Computed values

Within r²SCAN+rVV10, a-In0.42Sn0.4W0.18Ox (remark: a learned potential made the glass) is found to have a minimum thermal conductivity at 300 K (Cahill-Pohl model) of 0.85 W/m-K, a high-temperature limit of the Cahill-Pohl minimum thermal conductivity of 0.93 W/m-K, a compressional wave velocity of 4.61 km s⁻¹ and a shear wave velocity of 2.40 km s⁻¹.

Within r²SCAN+rVV10, amorphous Ge10As5Se45Te40 (remark: a learned potential made the glass; its conductivities tend to be high) is found to have a minimum thermal conductivity at 300 K (Cahill-Pohl model) of 0.24 W/m-K, a high-temperature limit of the Cahill-Pohl minimum thermal conductivity of 0.24 W/m-K, a compressional wave velocity of 2.11 km s⁻¹ and a shear wave velocity of 1.16 km s⁻¹.